DFT results

rhombohedral HgCdTe<sub>2</sub> [R3m, rhombohedral] by r2SCAN+rVV10 -> magnetic moment per formula unit 0.00 μB
monoclinic Na<sub>4</sub>Sr<sub>2</sub>TiAs<sub>4</sub> [Cc, monoclinic] by HSE06 -> magnetic moment per formula unit 0.00 μB
hexagonal TiCr<sub>2</sub>Ir<sub>3</sub> [P6<sub>3</sub>/mmc, hexagonal] by r²SCAN -> magnetic moment per formula unit 0.00 μB
monoclinic Mg<sub>4</sub>ScPS<sub>4</sub> [Cm, monoclinic] by HSE06 -> magnetic moment per formula unit 0.00 μB
IrIn2O6 [P42/mnm] by PBEsol -> magnetic moment per formula unit 0.22 μB
ScAl2B6 [P6/mmm] by r²SCAN -> magnetic moment per formula unit 0.00 μB
RhPt6Cu [C2/m] by r²SCAN -> magnetic moment per formula unit 2.27 μB
Sr2Mn3FeAs4 [Cm] by r²SCAN -> magnetic moment per formula unit 0.00 μB
2-MnP4 [P-1] by HSE06 -> magnetic moment per formula unit 0.00 μB
hexagonal NaCu<sub>5</sub> [P6/mmm, hexagonal] by r²SCAN -> magnetic moment per formula unit 0.00 μB
Mn3O4 [I41/amd] by r²SCAN -> magnetic moment per formula unit 0.00 μB
monoclinic Hf<sub>2</sub>Zr<sub>2</sub>VN<sub>5</sub> [C2/m, monoclinic] by r²SCAN (remark: doubtful; another spin order may be lower) -> magnetic moment per formula unit 1.51 μB
monoclinic La(SeO<sub>4</sub>)Br [C2/m, monoclinic] by r²SCAN -> magnetic moment per formula unit 0.00 μB
tetragonal Mn<sub>5</sub>FeO<sub>8</sub> [I-4m2, tetragonal] by r²SCAN -> magnetic moment per formula unit 7.0 μB
orthorhombic TiW<sub>2</sub>B<sub>4</sub> [Immm, orthorhombic] by r²SCAN -> magnetic moment per formula unit 0.00 μB
aluminum antimonide (AlSb) by HSE06 -> magnetic moment per formula unit 0.00 μB
Cd2TeSe [P-4m2] by r2SCAN+rVV10 -> magnetic moment per formula unit 0.00 μB
tetragonal Nb<sub>2</sub>NiC<sub>2</sub> [P4/mbm, tetragonal] by PBE -> magnetic moment per formula unit 0.00 μB
tetragonal URuGa<sub>5</sub> [P4/mmm, tetragonal] by r²SCAN (remark: not the ground state) -> magnetic moment per formula unit 2.26 μB
tetragonal MnCoFe<sub>5</sub>Ni [P4/mmm, tetragonal] by revPBE (remark: another spin order may be lower) -> magnetic moment per formula unit 16.81 μB
cubic Ba<sub>2</sub>CdRuO<sub>6</sub> [Fm-3m, cubic] by r²SCAN -> magnetic moment per formula unit 2.0 μB
orthorhombic ZrTiPbO<sub>2</sub> [Cmcm, orthorhombic] by r²SCAN (remark: another spin order may be lower) -> magnetic moment per formula unit 1.18 μB
orthorhombic TiTa<sub>3</sub>Ni<sub>12</sub> [Fmm2, orthorhombic] by r²SCAN -> magnetic moment per formula unit 0.00 μB
SrAgCrTe3 [P21/m] by r2SCAN+rVV10 (remark: other calculations of this phase find no net moment) -> magnetic moment per formula unit 3.0 μB
Ta3WO [P4/mmm] by r²SCAN -> magnetic moment per formula unit 0.00 μB
tetragonal La<sub>2</sub>PdIn<sub>8</sub> [P4/mmm, tetragonal] by r²SCAN -> magnetic moment per formula unit 0.00 μB
rhombohedral RbMn<sub>3</sub>CrO<sub>8</sub> [R-3m, rhombohedral] by r2SCAN+rVV10 -> magnetic moment per formula unit 0.00 μB
CsPdF3 [I4/mcm] by r2SCAN+rVV10 -> magnetic moment per formula unit 0.00 μB
GaTeBr [Pnnm] by PBE -> magnetic moment per formula unit 0.00 μB
K3CrH6 [Fm-3m] by PBEsol (remark: another spin order may be lower) -> magnetic moment per formula unit 3.0 μB
olivine LiNiAsO<sub>4</sub> by r²SCAN -> magnetic moment per formula unit 0.00 μB
tetragonal Co<sub>4</sub>AgIr [P4/mmm, tetragonal] by optB88-vdW (remark: another spin order may be lower) -> magnetic moment per formula unit 6.32 μB